HSE06 gives Ta3Te4 (C2/m) a max abs(m) in Ta atomic spheres of 0.81 Bohr magnetons.

HSE06 gives BiCrGeO5 (P-1) a max abs(m) in Cr atomic spheres of 2.41 Bohr magnetons.

HSE06 predicts that Ta2FeCa2O8 (No. 15) has a max abs(m) in Fe atomic spheres of 3.43 Bohr magnetons.

HSE06 gives Pa3BiS8 (No. 166) a max abs(m) in Pa atomic spheres of 0.91 Bohr magnetons.

HSE06 predicts that Cr3LiCs2F12 (No. 166) has a max abs(m) in Cr atomic spheres of 2.39 Bohr magnetons.

HSE06 gives Nb2SeS3 (No. 156) a max abs(m) in Nb atomic spheres of 0.52 Bohr magnetons.

HSE06 predicts that Sr2TmMoO6 (C2/m) (remark: 4f moments left out) has a max abs(m) in Mo atomic spheres of 0.50 Bohr magnetons.

HSE06 predicts that Pt2PdFeO6 (No. 65) has a max abs(m) in Fe atomic spheres of 3.55 Bohr magnetons.

HSE06 predicts that Ti3In2S6 (No. 2) has a max abs(m) in Ti atomic spheres of 0.63 Bohr magnetons.

HSE06 predicts that LiTi2Cl6 (C2/m) has a max abs(m) in Ti atomic spheres of 1.18 Bohr magnetons.

HSE06 predicts that Tl2MnGeBr6 (R-3) has a max abs(m) in Mn atomic spheres of 4.52 Bohr magnetons.

HSE06 gives KCaUCl6 (P-31c) a max abs(m) in U atomic spheres of 2.72 Bohr magnetons.